Computed values

SnCuCaS2 (P2_1/m, monoclinic); r2SCAN; volume of the unit cell 1728 Å³; number of atoms in the cell 80
Ta2HfN (P4/nmm, tetragonal); LDA; volume of the unit cell (Z = 2) 115.7 Å³
Sn3Si3C4Ge2 (P3m1, trigonal); LDA; volume of the unit cell 195.8 Å³; number of formula units Z 1; volume per atom 16.32 Å³
Hf2TaReS4Se4 (C2/m); HSE06+D3(BJ); volume of the unit cell (Z = 2) 477.8 Å³
LiHfCuP2 (P3m1); r2SCAN; volume of the unit cell 77.85 Å³; number of atoms in the cell 5
CoB (Pnma); LAK; volume of the unit cell (Z = 4) 63.44 Å³; volume per atom 7.930 Å³
Rb3W2Si2N8 (P-4m2); r2SCAN; volume of the unit cell 275.1 Å³; number of formula units Z 1; volume per atom 18.34 Å³
Ag2SrS2 (P-3m1, trigonal); HSE06; volume of the unit cell 112.2 Å³; number of formula units Z 1
InPt2Zn (Pmm2, orthorhombic); AM05; volume of the unit cell (Z = 1) 63.32 Å³
TlInTi2O7 (C2); SevenNet-0 (machine-learned potential); volume of the unit cell (Z = 2) 320.3 Å³; volume per atom 14.56 Å³
Sn3Ir4La2Sb (P-4m2, tetragonal); r2SCAN; volume of the unit cell 219.3 Å³; number of atoms in the cell 10; volume per atom 21.93 Å³
SiSn (I-4m2, tetragonal); GFN1-xTB (tight binding); volume of the unit cell 75.64 Å³; number of atoms in the cell 4
β-VAgO3 (Cm, monoclinic); HSE06; volume of the unit cell 555.2 Å³; number of atoms in the cell 40
NiTa2F12 (P-1); r²SCAN+rVV10; volume of the unit cell 193.3 Å³; number of atoms in the cell 15; volume per atom 12.89 Å³
PdNiCuO4 (P4_122, tetragonal); r2SCAN; volume of the unit cell (Z = 4) 293.2 Å³
CeTe3 (Cmcm); vdW-DF3-opt2; volume of the unit cell 491.2 Å³; number of atoms in the cell 16